{"compound": "ordered Mg0.5Zn0.5O", "space_group": "P-6m2", "system": "uniaxially strained by +2.4% along [1-100]", "method": "PET-MAD-S 1.6 (machine-learned potential)", "volume [Å³ per atom]": 11.2}
{"compound": "Zr2CoIr3Si4", "space_group": "P-4m2", "method": "DFT (r2SCAN)", "volume [Å³ per atom]": 15.2}
{"compound": "Ag5InF8", "space_group": "C2/m", "method": "hybrid DFT (HSE06)", "volume [Å³ per atom]": 16.8}
{"compound": "Rb3PdF5", "space_group": "P4/mbm", "method": "DFT (r2SCAN)", "volume [Å³ per atom]": 19.6}